{"compound": "tetragonal PdCuAl₂", "space_group": "P4/mmm, #123", "method": "DFT (r2SCAN)", "cell volume V [Å³]": 54.41, "number of atoms in the cell": 4}
{"compound": "tetragonal RbMnSb", "space_group": "P4/nmm, #129", "method": "DFT (r2SCAN)", "remark": "not the ground state", "cell volume V [Å³]": 198.4, "number of formula units Z": 2}
{"compound": "AuGeSe3", "space_group": "P21/m", "method": "r2SCAN+rVV10", "cell volume V [Å³]": 1018, "number of atoms in the cell": 40}
{"compound": "Sr2FeMoSe6", "space_group": "Fm-3m", "method": "PET-OMat-S (machine-learned potential)", "cell volume V (40 atoms) [Å³]": 988.5, "volume per atom [Å³]": 24.71}
{"compound": "orthorhombic ZnHgSeTe", "space_group": "Pmm2, #25", "method": "DFT (LDA)", "cell volume V [Å³]": 108.5, "number of formula units Z": 1}
{"compound": "monoclinic MoCrBi₄", "space_group": "C2, #5", "method": "PET-OMat-S (machine-learned potential)", "cell volume V [Å³]": 321.7, "number of formula units Z": 2, "volume per atom [Å³]": 26.81}
{"compound": "GaAl5As4Sb2", "space_group": "P3m1", "method": "MS0", "cell volume V (12 atoms) [Å³]": 303.0}
{"compound": "tetragonal HoAu₂", "space_group": "I4/mmm, #139", "method": "DFT (r2SCAN)", "cell volume V [Å³]": 126.7, "number of atoms in the cell": 6}
{"compound": "InTe", "space_group": "Fm-3m", "method": "PET-OMAD-S (machine-learned potential)", "cell volume V [Å³]": 232.3, "number of formula units Z": 4}
{"compound": "Na3N", "space_group": "P6/mmm", "method": "DFT (r2SCAN)", "cell volume V [Å³]": 79.48, "number of atoms in the cell": 4}
{"compound": "orthorhombic Sr₄AlSn₈", "space_group": "Pmm2, #25", "method": "DFT (r2SCAN)", "cell volume V (Z = 1) [Å³]": 410.3}
{"compound": "rhombohedral HgBe₃S₂Te₂", "space_group": "R3m, #160", "method": "hybrid DFT (HSE06)", "cell volume V (hexagonal axes, 24 atoms) [Å³]": 536.5}
{"compound": "monoclinic NiInS₂", "space_group": "Cc, #9", "method": "DFT (r2SCAN)", "cell volume V [Å³]": 329.6, "number of atoms in the cell": 16}
{"compound": "tetragonal Ti₂Mn", "space_group": "I4/mmm, #139", "method": "PET-OMat-S (machine-learned potential)", "cell volume V (Z = 2) [Å³]": 87.63}
{"compound": "rhombohedral SnSb₂Te₄", "space_group": "R3̄m, #166", "method": "rev-vdW-DF2", "cell volume V (hexagonal axes) [Å³]": 684.5, "number of formula units Z": 3}
{"compound": "tetragonal BaPdAgSb₂", "space_group": "P4/nmm, #129", "method": "DFT (PBEsol)", "cell volume V (10 atoms) [Å³]": 247.1, "volume per atom [Å³]": 24.71}
{"compound": "LaYCo", "space_group": "Immm", "method": "PET-OMat-S (machine-learned potential)", "cell volume V [Å³]": 314.6, "number of formula units Z": 4}
{"compound": "rhombohedral ZnInSbTe", "space_group": "R3m, #160", "method": "DFT (r2SCAN)", "cell volume V (hexagonal axes) [Å³]": 385.5, "number of formula units Z": 3}
{"compound": "monoclinic AgCuGa₂Se₂Te₂", "space_group": "C2, #5", "method": "DFT (r2SCAN)", "cell volume V (16 atoms) [Å³]": 417.1, "volume per atom [Å³]": 26.07}
{"compound": "cubic SnSiSe₄", "space_group": "F4̄3m, #216", "method": "DFT (PBE)", "cell volume V [Å³]": 1532, "number of formula units Z": 4, "volume per atom [Å³]": 63.85}
{"compound": "orthorhombic MoGeSi", "space_group": "Cmcm, #63", "method": "PET-MAD-S 1.6 (machine-learned potential)", "cell volume V (Z = 4) [Å³]": 169.5}
{"compound": "gamma-pentaniobium trisilicide", "method": "PET-MAD-S 1.6 (machine-learned potential)", "cell volume V [Å³]": 259.1, "number of atoms in the cell": 16, "volume per atom [Å³]": 16.19}
{"compound": "L12 ZrRh₃", "method": "vdW-DF3-opt2", "cell volume V (4 atoms) [Å³]": 60.73}
{"compound": "TiAl3-type TaPd₃", "method": "optB88-vdW", "cell volume V (Z = 2) [Å³]": 124.2}
{"compound": "SrSO4", "space_group": "I41/a", "method": "DFT (r2SCAN)", "cell volume V (24 atoms) [Å³]": 306.5}
{"compound": "triclinic Cu₃AgZn₂Si₂S₈", "space_group": "P1, #1", "method": "DFT (r2SCAN)", "cell volume V [Å³]": 297.2, "number of atoms in the cell": 16, "volume per atom [Å³]": 18.57}
{"compound": "monoclinic CaLaPdCu", "space_group": "Pm, #6", "method": "DFT (PBEsol)", "cell volume V (Z = 1) [Å³]": 94.21, "volume per atom [Å³]": 23.55}
{"compound": "Ag2CuSn", "space_group": "P21/m", "method": "DFT (r2SCAN)", "cell volume V [Å³]": 138.6, "number of formula units Z": 2}
{"compound": "tetragonal Sn₂CuIn", "space_group": "P4/mmm, #123", "method": "DFT (r2SCAN)", "cell volume V (4 atoms) [Å³]": 90.68}
{"compound": "NaMn4N4", "space_group": "I4/m", "method": "DFT (r2SCAN)", "cell volume V (Z = 2) [Å³]": 194.8, "volume per atom [Å³]": 10.82}
{"compound": "orthorhombic CaAgZn₂Al", "space_group": "Imm2, #44", "method": "DFT (r2SCAN)", "cell volume V [Å³]": 195.8, "number of formula units Z": 2, "volume per atom [Å³]": 19.58}
{"compound": "SrMgGe", "space_group": "Pnma", "method": "hybrid DFT (HSE06)", "cell volume V (12 atoms) [Å³]": 310.2}